Calculations on Be1 Te2 Zn1 (space group I-42d) with r2SCAN with the gap of HSE06, with independent particles yield a film's extinction coefficient k at 633 nm of 0.00 and a film's refractive index n at 633 nm of 2.84.